Computed values

According to vdW-DF2, InGe (F-43m) has a volume of the conventional unit cell of 276.7 Å³ and a number of atoms in the cell of 8.

At the DFT-PBE level, Ta3Ni (Pm-3m) shows a volume of the conventional unit cell (Z = 1) of 66.39 Å³.

According to PET-OMat-S (machine-learned potential), AgZr2 (I4/mmm) has a volume of the conventional unit cell (6 atoms) of 129.1 Å³ and a volume per atom of 21.51 Å³.

At the DFT-r2SCAN level, YSc2InP (P4/mmm) shows a volume of the conventional unit cell (5 atoms) of 125.9 Å³.

According to MACE-MPA-0 (machine-learned potential), Sc<sub>7</sub>Ga<sub>5</sub>Ge<sub>6</sub>O<sub>30</sub> (P1) has a volume of the conventional unit cell of 596.8 Å³ and a number of atoms in the cell of 48.

At the DFT-r2SCAN level, NbTaCo3Ir (R3m) (remark: doubtful) shows a volume of the conventional unit cell (hexagonal axes, 18 atoms) of 247.2 Å³.

According to DFT-r2SCAN, Zn3HfO5 (P21/c) has a volume of the conventional unit cell of 831.6 Å³, a number of atoms in the cell of 72 and a volume per atom of 11.55 Å³.

At the DFT-PBEsol level, In<sub>2</sub>Al<sub>2</sub>AsP<sub>3</sub> (P-4m2) shows a volume of the conventional unit cell (8 atoms) of 187.5 Å³.

According to r2SCAN+rVV10, Li<sub>2</sub>SrSiS<sub>4</sub> (I-42m) has a volume of the conventional unit cell (16 atoms) of 322.9 Å³.

At the DFT-PBEsol level, MgTiNiCu (F-43m) shows a volume of the conventional unit cell (16 atoms) of 218.6 Å³.

At the DFT-r2SCAN level, Ag<sub>4</sub>SiO<sub>4</sub> (I-4m2) shows a volume of the conventional unit cell (Z = 2) of 346.3 Å³.

According to r2SCAN+rVV10, Rb<sub>2</sub>ScUSe<sub>4</sub> (P2/m) has a volume of the conventional unit cell of 236.9 Å³, a number of atoms in the cell of 8 and a volume per atom of 29.61 Å³.